DFT results

- lanthanum platinum sulfide La₆PtS₅ (C2/m): r2SCAN+rVV10 G 38.2 GPa, Young's modulus 99.1 GPa, Poisson's ratio ν 0.30, D_calc 6.39 g cm⁻³, K 82.1 GPa, AU 0.79
- ThScAu2InSn (I-4): r²SCAN G 41 GPa, Young's modulus 108 GPa
- bismuth zinc fluoride Bi₂ZnF₁₂ (P1̄): r2SCAN+rVV10 G 18.6 GPa, Young's modulus 45.8 GPa, Poisson's ratio ν 0.23, D_calc 5.93 g cm⁻³, K 28.1 GPa, AU 0.52
- ZnN₂O₂F₄ (Pmmn): r2SCAN+rVV10 G 21 GPa, Young's modulus 56 GPa
- Pd2PtHgIn2 (Pmc21): r²SCAN G 21 GPa, Young's modulus 59 GPa
- HfNbFe3Ru (R3m): PBEsol G 83 GPa, Young's modulus 221 GPa
- Ba2Rh3 (P-3m1): PBEsol G 9 GPa, Young's modulus 24 GPa
- thallium tin sulfide Tl₂Sn₂S₃ (C2/c): r2SCAN+rVV10 G 11 GPa, Young's modulus 29 GPa
- intermetallic BaInPb (P6₃/mmc): r²SCAN G 20.3 GPa, Young's modulus 50 GPa
- potassium magnesium chloride KMgCl₃ (Pnma): r²SCAN G 17.6 GPa, Young's modulus 45.3 GPa, Poisson's ratio ν 0.29, D_calc 2.34 g cm⁻³, K 35.1 GPa, AU 0.13 [observed: density 2.34 g/cm³ (orthorhombic perovskite, single crystal, direct density measurement)]
- HoB₂C₂ (P4/mbm): r²SCAN G 135 GPa, Young's modulus 328 GPa, Poisson's ratio ν 0.21, D_calc 6.99 g cm⁻³, K 168 GPa, AU 0.95
- intermetallic La₂Y₃Ni₂ (C2/m): r²SCAN G 20.0 GPa, Young's modulus 51.5 GPa, Poisson's ratio ν 0.29, D_calc 5.76 g cm⁻³, K 40.4 GPa, AU 0.30